Simulation summary

Calculations on Ti₂S₃Te in P3m1 with r2SCAN+rVV10 yield a unit cell volume of 127.3 Å³ and a number of formula units Z of 1.